Computed values

V10InGa (C2/m) by PET-OMAD-S (machine-learned potential) -> unit-cell volume 327.3 Å³, number of formula units Z 2
AgAsS (Pnma) by DFT-r2SCAN -> cell volume (12 atoms) 281.0 Å³, volume per atom 23.42 Å³
AgAuCF6 (P-1) by r2SCAN+rVV10 -> unit cell volume (72 atoms) 974.9 Å³
MgZr7O15 (P-1) by DFT-r2SCAN -> volume of the unit cell 529.9 Å³, number of formula units Z 2